Computed values

Task: estimate the r2SCAN result for a dilute Al impurity in orthorhombic palladium monosilicide.
Answer: dilute heat of solution of Al -0.78 eV, enthalpy of dissolution per Al atom at saturation 0.05 eV and Al impurity relaxation volume Ω_rel 0.5 Å³